Entropy at 300 K, by material and method

CrSi (P213). Experiment gives 42.28 J/(mol K) (standard entropy, 298.15 K), 43.9 J/(mol K) (standard entropy, 298 K), 10.5 cal/(mol K) (standard entropy, 298 K) and 10.46 cal/(mol K) (standard entropy, 298 K). Calculations give 42.12 J/(K mol CrSi) with PBEsol, 42.78 J/(K mol CrSi) with r2SCAN and 42.82 J/(K mol CrSi) with PET-OMAD-S (machine-learned potential).

ilmenite CdTiO3 (R-3). In the lab it is 104.6 J/(mol K) (standard entropy, hexagonal, 298 K). Calculations give 104.9 J/(K mol CdTiO3) with PET-OMAD-S (machine-learned potential) and 103.1 J/(K mol CdTiO3) with PBEsol.

zinc-blende ZnS. Experiment gives 57.7 J/(mol K) (standard entropy, 298 K, more stable of two crystalline forms), 57.71 J/(mol K) (standard entropy, sphalerite), 57.74 J/(mol K) (standard entropy, sphalerite, 298 K) and 58 J/(mol K) (standard entropy, cubic (α)). Calculations give 60.18 J/(K mol ZnS) with PBE, 58.56 J/(K mol ZnS) with PBEsol, 57.1 J/(K mol ZnS) with LDA and 58.84 J/(K mol ZnS) with PET-OMAD-S (machine-learned potential).

TiFe (Pm-3m). Measurements give 52.72 J/(mol K) (standard entropy, 298 K). Calculations give 48.28 J/(K mol TiFe) with PBEsol and 49.68 J/(K mol TiFe) with PET-OMAD-S (machine-learned potential).